DFT results

r²SCAN predicts that NbPt<sub>9</sub>Ti<sub>2</sub> [#123] has a calculated band gap of 0.00 eV.
HSEsol predicts that corundum-type Mg4Ta2O9 [P-3c1] (+2% biaxial strain in the (11-20) plane) has a calculated band gap of 5.84 eV.
AM05 gives PtZn<sub>3</sub> [#139] a calculated band gap of 0.00 eV.
HSE gives Mg2Si2PSb3 [C2] a calculated band gap of 1.39 eV.
PBEsol+DMFT gives MnO<sub>8</sub>Rh<sub>2</sub>W [#65] a calculated band gap of 0.33 eV.
HSE predicts that In<sub>5</sub>RuSc [#123] has a calculated band gap of 0.00 eV.
GGA-PBEsol predicts that FeMn<sub>4</sub>Ni<sub>4</sub>Pt [#99] ((001) in-plane biaxial strain of -0.8%) has a calculated band gap of 0.00 eV.
HSE predicts that Ba<sub>2</sub>HfO<sub>6</sub>Ti [#225] has a calculated band gap of 3.99 eV. Experiment gives BaHf0.5Ti0.5O3 (alloy, amorphous) an optical gap of 4.6 eV (film, direct allowed transition fit, spectroscopic ellipsometry).